First-principles data

Q: What does r2SCAN with HSE06 band edges give for a crystalline WN/a-HfO2 gate stack, with 7 interfacial O atoms per nm² (remark: a learned potential made the glass; doubtful)?
A: The barrier height ΦBp is 3.074 eV.

Q: What does r2SCAN with HSE06 band edges give for a crystalline Mo3Os/a-HfO2 gate stack, with 4.5 interfacial O atoms per nm² (remark: a learned potential made the glass; doubtful)?
A: The barrier height ΦBp is 3.452 eV.

Q: What does r2SCAN with HSE06 band edges give for HfSn on an InP(001) substrate (remark: this method failed its lab check)?
A: The barrier height ΦBp is 1.06 eV.

Task: estimate the r2SCAN with hybrid band edges result for a-Al0.7Si0.3O1.2N0.3 in contact with GaN (remark: a learned potential made the glass).
Answer: valence band offset ΔEv (positive if lower in Al0.7Si0.3O1.2N0.3) 0.599 eV

Q: What does r2SCAN+rVV10 with HSE06 band edges give for 1L-BiOI supported on TaS2 (remark: this method failed a lab check: a barrier's change between two contacts, against spectra)?
A: The barrier height ΦBp is 0.851 eV.

Q: What does r2SCAN with HSE06 band edges give for Zr on amorphous Al2O3 (remark: a learned potential made the glass; doubtful)?
A: The barrier height ΦBp is 4.71 eV.

Q: What does r2SCAN with hybrid band edges give for amorphous Al0.9P0.1O1.6 on GaN (remark: a learned potential made the glass)?
A: The valence band offset ΔEv (positive if lower in Al0.9P0.1O1.6) is 1.496 eV.

Q: What does r2SCAN with HSE06 band edges give for a Sr3Ta/a-HfO2 gate stack (remark: a learned potential made the glass; doubtful)?
A: The barrier height ΦBp is 4.569 eV.

Q: What does r2SCAN with hybrid band edges give for a-Al0.7Nb0.3O1.8 in contact with 1L-WS2 (remark: a learned potential made the glass; this method failed its lab check)?
A: The valence band offset ΔEv (positive if lower in Al0.7Nb0.3O1.8) is 3.139 eV.

Q: What does r2SCAN with HSE06 band edges give for a crystalline HfTiC2/a-HfO2 gate stack, with 2 interfacial O atoms per nm² (remark: a learned potential made the glass; doubtful)?
A: The barrier height ΦBp is 4.399 eV.

Q: What does r2SCAN+rVV10 with HSE06 band edges give for monolayer PbI2 on Tl(10-10) (remark: this method failed a lab check: a barrier's change between two contacts, against spectra)?
A: The barrier height ΦBp is 2.974 eV.

Task: estimate the r2SCAN+rVV10 with HSE06 band edges result for I41md TaAs(103) on P21/m Bi2In4S9(100) (remark: this method failed a lab check: a barrier's change between two metals on one substrate).
Answer: barrier height ΦBp 2.07 eV

Q: What does r2SCAN with HSE06 band edges give for a crystalline RuW/a-HfO2 gate stack, with 4.5 interfacial O atoms per nm² (remark: a learned potential made the glass; doubtful)?
A: The barrier height ΦBp is 3.364 eV.

Task: estimate the r2SCAN with HSE06 band edges result for Ru3Al on amorphous HfO2 (remark: a learned potential made the glass; doubtful).
Answer: barrier height ΦBp 3.653 eV

Q: What does r2SCAN with hybrid band edges give for a-Sm0.9Nb0.1O1.16N0.29 in contact with GaN (remark: a learned potential made the glass; 4f levels left out)?
A: The valence band offset ΔEv (positive if lower in Sm0.9Nb0.1O1.16N0.29) is -0.644 eV.

Task: estimate the r2SCAN with HSE06 band edges result for an AlNb/a-HfO2 gate stack (remark: a learned potential made the glass; doubtful).
Answer: barrier height ΦBp 4.227 eV